Simulation summary

Compound & Space group & System & Functional & Result & experiment \\
\hline
sodium cyanate & R3m & - & the Bethe-Salpeter equation (on r2SCAN's bands) & binding energy of the lowest singlet exciton by the Bethe-Salpeter equation 2.388 eV; height of the first bright exciton above the lowest singlet 390 meV; total oscillator strength of the first bright exciton 0.42 per nm³; height of the lowest singlet exciton above the lowest triplet 1043.9 meV & - \\
SnH2·NH3·H2O & P21 & - & the Bethe-Salpeter equation (on r2SCAN's bands) & binding energy of the lowest singlet exciton by the Bethe-Salpeter equation 0.921 eV; height of the first bright exciton above the lowest singlet 0.000 meV; separation of the lowest singlet from the first that isn't dark 0.000 meV; total oscillator strength of the first bright exciton 5.61 per nm³; best-polarised oscillator strength of the first bright exciton 16.8 per nm³; height of the lowest singlet exciton above the lowest triplet 179.8 meV & - \\
InLi5O4 & I-42m & - & the Bethe-Salpeter equation (on r2SCAN's bands) & binding energy of the lowest singlet exciton by the Bethe-Salpeter equation 0.761 eV; height of the first bright exciton above the lowest singlet 0.000 meV; total oscillator strength of the first bright exciton 3.09 per nm³; best-polarised oscillator strength of the first bright exciton 4.6 per nm³; height of the lowest singlet exciton above the lowest triplet 300.1 meV & - \\
stishovite (SiO2) & P42/mnm & - & the Bethe-Salpeter equation (on r2SCAN's bands) & binding energy of the lowest singlet exciton by the Bethe-Salpeter equation 0.478 eV; height of the lowest singlet exciton above the lowest triplet 116.9 meV & SiO2 (α-quartz, P3121): exciton binding energy 0.6 eV (single crystal, approximate, absorption edge minus first exciton peak) \\
cubic strontium fluoride & Fm-3m & - & the Bethe-Salpeter equation (on r2SCAN's bands) & binding energy of the lowest singlet exciton by the Bethe-Salpeter equation 1.397 eV; height of the first bright exciton above the lowest singlet 0.000 meV; total oscillator strength of the first bright exciton 9.67 per nm³; best-polarised oscillator strength of the first bright exciton 9.7 per nm³; height of the lowest singlet exciton above the lowest triplet 172.8 meV & - \\
Cs3PO2S2 & Pnma & gap: G0W0 & the Bethe-Salpeter equation (on r2SCAN's bands) & binding energy of the lowest singlet exciton by the Bethe-Salpeter equation 1.184 eV; height of the first bright exciton above the lowest singlet 14 meV; separation of the lowest singlet from the first that isn't dark 14 meV; total oscillator strength of the first bright exciton 0.25 per nm³; best-polarised oscillator strength of the first bright exciton 0.8 per nm³; height of the lowest singlet exciton above the lowest triplet 446.7 meV & - \\
germania & I-42d & gap: G0W0 & the Bethe-Salpeter equation (on r2SCAN's bands) & binding energy of the lowest singlet exciton by the Bethe-Salpeter equation 1.129 eV; height of the first bright exciton above the lowest singlet 0.000 meV; total oscillator strength of the first bright exciton 0.26 per nm³; best-polarised oscillator strength of the first bright exciton 0.4 per nm³; height of the lowest singlet exciton above the lowest triplet 384.4 meV & - \\
Ba2NiTiO6 & R-3m & - & the Bethe-Salpeter equation (on r2SCAN's bands) & binding energy of the lowest singlet exciton by the Bethe-Salpeter equation 1.374 eV; separation of the lowest singlet from the first that isn't dark 546 meV; height of the lowest singlet exciton above the lowest triplet 404.4 meV & - \\
AlLiAs2O7 & C2 & gap: G0W0 & the Bethe-Salpeter equation (on r2SCAN's bands) & binding energy of the lowest singlet exciton by the Bethe-Salpeter equation 0.839 eV; height of the first bright exciton above the lowest singlet 0.000 meV; separation of the lowest singlet from the first that isn't dark 0.000 meV; total oscillator strength of the first bright exciton 0.35 per nm³; best-polarised oscillator strength of the first bright exciton 1.1 per nm³; height of the lowest singlet exciton above the lowest triplet 391.6 meV & - \\
BaMgAs2O7 & P21/c & gap: G0W0 & the Bethe-Salpeter equation (on r2SCAN's bands) & binding energy of the lowest singlet exciton by the Bethe-Salpeter equation 1.030 eV; height of the first bright exciton above the lowest singlet 23 meV; separation of the lowest singlet from the first that isn't dark 0.000 meV; total oscillator strength of the first bright exciton 0.18 per nm³; best-polarised oscillator strength of the first bright exciton 0.6 per nm³; height of the lowest singlet exciton above the lowest triplet 313.7 meV & - \\
magnesium tungsten oxide & C2/m & - & the Bethe-Salpeter equation (on r2SCAN's bands) & binding energy of the lowest singlet exciton by the Bethe-Salpeter equation 1.073 eV; height of the first bright exciton above the lowest singlet 0.000 meV; total oscillator strength of the first bright exciton 0.29 per nm³; best-polarised oscillator strength of the first bright exciton 0.9 per nm³; height of the lowest singlet exciton above the lowest triplet 158.5 meV & - \\
RbSbO2 & P21/m & - & the Bethe-Salpeter equation (on r2SCAN's bands) & binding energy of the lowest singlet exciton by the Bethe-Salpeter equation 0.656 eV; height of the first bright exciton above the lowest singlet 0.000 meV; total oscillator strength of the first bright exciton 4.42 per nm³; best-polarised oscillator strength of the first bright exciton 13.3 per nm³; height of the lowest singlet exciton above the lowest triplet 545.2 meV & - \\
CeAgLiCl6 & P312 & - & the Bethe-Salpeter equation (on r2SCAN's bands) & binding energy of the lowest singlet exciton by the Bethe-Salpeter equation 1.039 eV; height of the first bright exciton above the lowest singlet 160 meV; total oscillator strength of the first bright exciton 0.39 per nm³; best-polarised oscillator strength of the first bright exciton 0.6 per nm³; height of the lowest singlet exciton above the lowest triplet 40.6 meV & - \\
perovskite-type rubidium niobate & Amm2 & - & the Bethe-Salpeter equation (on r2SCAN's bands) & binding energy of the lowest singlet exciton by the Bethe-Salpeter equation 0.448 eV; height of the first bright exciton above the lowest singlet 0.000 meV; separation of the lowest singlet from the first that isn't dark 0.000 meV; total oscillator strength of the first bright exciton 2.58 per nm³; best-polarised oscillator strength of the first bright exciton 7.7 per nm³; height of the lowest singlet exciton above the lowest triplet 229.4 meV & - \\
yttrium(III) chloride & P6_3/mmc & - & the Bethe-Salpeter equation (on r2SCAN's bands) & binding energy of the lowest singlet exciton by the Bethe-Salpeter equation 1.173 eV; height of the first bright exciton above the lowest singlet 488 meV; total oscillator strength of the first bright exciton 0.93 per nm³; best-polarised oscillator strength of the first bright exciton 2.8 per nm³; height of the lowest singlet exciton above the lowest triplet 47.4 meV & - \\
Sc2K2As2O7 & P-3m1 & gap: G0W0 & the Bethe-Salpeter equation (on r2SCAN's bands) & binding energy of the lowest singlet exciton by the Bethe-Salpeter equation 1.291 eV; height of the first bright exciton above the lowest singlet 0.000 meV; separation of the lowest singlet from the first that isn't dark 0.000 meV; total oscillator strength of the first bright exciton 4.59 per nm³; best-polarised oscillator strength of the first bright exciton 6.9 per nm³; height of the lowest singlet exciton above the lowest triplet 933.6 meV & - \\
Ba3N2O6H4 & P-1 & - & the Bethe-Salpeter equation (on r2SCAN's bands) & binding energy of the lowest singlet exciton by the Bethe-Salpeter equation 2.473 eV; height of the first bright exciton above the lowest singlet 1048 meV; total oscillator strength of the first bright exciton 0.25 per nm³; best-polarised oscillator strength of the first bright exciton 0.7 per nm³; splitting between the lowest singlet and triplet excitons 746.8 meV & - \\
InLiF4 & Pbcn & - & the Bethe-Salpeter equation (on r2SCAN's bands) & binding energy of the lowest singlet exciton by the Bethe-Salpeter equation 1.290 eV; height of the first bright exciton above the lowest singlet 0.000 meV; separation of the lowest singlet from the first that isn't dark 0.000 meV; total oscillator strength of the first bright exciton 0.16 per nm³; best-polarised oscillator strength of the first bright exciton 0.5 per nm³; height of the lowest singlet exciton above the lowest triplet 163.6 meV & - \\
InGeBr3 & R-3 & - & the Bethe-Salpeter equation (on r2SCAN's bands) & binding energy of the lowest singlet exciton by the Bethe-Salpeter equation 0.518 eV; height of the first bright exciton above the lowest singlet 0.000 meV; total oscillator strength of the first bright exciton 3.78 per nm³; best-polarised oscillator strength of the first bright exciton 11.3 per nm³; height of the lowest singlet exciton above the lowest triplet 514.7 meV & - \\
YSbBr3Cl3 & R3 & - & the Bethe-Salpeter equation (on r2SCAN's bands) & binding energy of the lowest singlet exciton by the Bethe-Salpeter equation 0.944 eV; height of the first bright exciton above the lowest singlet 0.000 meV; total oscillator strength of the first bright exciton 0.44 per nm³; best-polarised oscillator strength of the first bright exciton 1.3 per nm³; height of the lowest singlet exciton above the lowest triplet 969.0 meV & - \\
MgTaNbO6 & P21/c & - & the Bethe-Salpeter equation (on r2SCAN's bands) & binding energy of the lowest singlet exciton by the Bethe-Salpeter equation 1.098 eV; height of the first bright exciton above the lowest singlet 141 meV; separation of the lowest singlet from the first that isn't dark 141 meV; total oscillator strength of the first bright exciton 0.42 per nm³; best-polarised oscillator strength of the first bright exciton 1.3 per nm³; height of the lowest singlet exciton above the lowest triplet 291.1 meV & - \\
Na2BaO3 & P6_3mc & - & the Bethe-Salpeter equation (on r2SCAN's bands) & binding energy of the lowest singlet exciton by the Bethe-Salpeter equation 2.121 eV; height of the first bright exciton above the lowest singlet 0.000 meV; total oscillator strength of the first bright exciton 0.11 per nm³; best-polarised oscillator strength of the first bright exciton 0.2 per nm³; height of the lowest singlet exciton above the lowest triplet 1039.9 meV & - \\
ilmenite-type SnTiO3 & - & - & the Bethe-Salpeter equation (on r2SCAN's bands) & binding energy of the lowest singlet exciton by the Bethe-Salpeter equation 0.227 eV; height of the first bright exciton above the lowest singlet 0.000 meV; height of the lowest singlet exciton above the lowest triplet 9.7 meV & - \\
Si2O7S & P4_12_12 & - & the Bethe-Salpeter equation (on r2SCAN's bands) & binding energy of the lowest singlet exciton by the Bethe-Salpeter equation 1.855 eV; height of the first bright exciton above the lowest singlet 1256 meV; separation of the lowest singlet from the first that isn't dark 944 meV; total oscillator strength of the first bright exciton 0.20 per nm³; best-polarised oscillator strength of the first bright exciton 0.6 per nm³ & - \\
Na2Sb2B2O7 & P-3m1 & gap: G0W0 & the Bethe-Salpeter equation (on r2SCAN's bands) & binding energy of the lowest singlet exciton by the Bethe-Salpeter equation 0.675 eV; height of the first bright exciton above the lowest singlet 21 meV; total oscillator strength of the first bright exciton 0.50 per nm³; best-polarised oscillator strength of the first bright exciton 0.7 per nm³; height of the lowest singlet exciton above the lowest triplet 384.4 meV & - \\
ScI2Cl & Immm & - & the Bethe-Salpeter equation (on r2SCAN's bands) & binding energy of the lowest singlet exciton by the Bethe-Salpeter equation 0.566 eV; height of the lowest singlet exciton above the lowest triplet 43.7 meV & - \\
titania & C2/m & - & the Bethe-Salpeter equation (on r2SCAN's bands) & binding energy of the lowest singlet exciton by the Bethe-Salpeter equation 0.841 eV; height of the first bright exciton above the lowest singlet 0.000 meV; separation of the lowest singlet from the first that isn't dark 0.000 meV; total oscillator strength of the first bright exciton 0.32 per nm³; best-polarised oscillator strength of the first bright exciton 1.0 per nm³; height of the lowest singlet exciton above the lowest triplet 39.3 meV & TiO2 (rutile, P42/mnm): exciton binding energy 6 meV \\
rhombohedral cesium lead trifluoride & - & - & the Bethe-Salpeter equation (on r2SCAN's bands) & binding energy of the lowest singlet exciton by the Bethe-Salpeter equation 0.645 eV; height of the first bright exciton above the lowest singlet 0.000 meV; total oscillator strength of the first bright exciton 1.71 per nm³; height of the lowest singlet exciton above the lowest triplet 363.7 meV & - \\
KH4ClF4 & P2 & gap: G0W0 & the Bethe-Salpeter equation (on r2SCAN's bands) & binding energy of the lowest singlet exciton by the Bethe-Salpeter equation 2.074 eV; height of the first bright exciton above the lowest singlet 0.000 meV; separation of the lowest singlet from the first that isn't dark 0.000 meV; total oscillator strength of the first bright exciton 0.95 per nm³; best-polarised oscillator strength of the first bright exciton 2.9 per nm³; height of the lowest singlet exciton above the lowest triplet 266.6 meV & - \\
Sn(NH2)2F2 & C2/m & - & the Bethe-Salpeter equation (on r2SCAN's bands) & binding energy of the lowest singlet exciton by the Bethe-Salpeter equation 0.852 eV; height of the first bright exciton above the lowest singlet 676 meV; separation of the lowest singlet from the first that isn't dark 676 meV; height of the lowest singlet exciton above the lowest triplet 216.1 meV & - \\
GaBF4 & Pbcn & - & the Bethe-Salpeter equation (on r2SCAN's bands) & binding energy of the lowest singlet exciton by the Bethe-Salpeter equation 1.476 eV; height of the first bright exciton above the lowest singlet 0.000 meV; separation of the lowest singlet from the first that isn't dark 0.000 meV; total oscillator strength of the first bright exciton 6.58 per nm³; best-polarised oscillator strength of the first bright exciton 19.8 per nm³; height of the lowest singlet exciton above the lowest triplet 2221.3 meV & - \\
Li2NaSF & P4/mmm & - & the Bethe-Salpeter equation (on r2SCAN's bands) & binding energy of the lowest singlet exciton by the Bethe-Salpeter equation 0.769 eV; height of the first bright exciton above the lowest singlet 0.000 meV; total oscillator strength of the first bright exciton 8.62 per nm³; best-polarised oscillator strength of the first bright exciton 25.8 per nm³; height of the lowest singlet exciton above the lowest triplet 351.0 meV & - \\